Calculated properties

Task: estimate the DFT (r2SCAN) result for BaTi₄N₆ (Cmcm, No. 63).
Answer: elastic constant C44 116 GPa, elastic constant C55 103 GPa and elastic constant C66 90.1 GPa

Task: estimate the hybrid DFT (HSE06) result for half-Heusler ZrIrAs.
Answer: computed Eg 1.2 eV

Q: What does DFT (r2SCAN) give for a complex of a H interstitial defect and an In dopant on a Zn site in zinc-blende ZnSe?
A: The pairing energy (energy cost of separating the pair) for (In_Zn–Hᵢ)²⁺ from In_Zn⁺ + Hᵢ⁺ is -0.49 eV and the pairing energy (energy cost of separating the pair) for (In_Zn–Hᵢ)⁰ from In_Zn⁺ + Hᵢ⁻ is 0.77 eV.

Q: What does HISS give for LaLuS₂ (P4/mmm, No. 123)?
A: The computed Eg is 0.0 eV.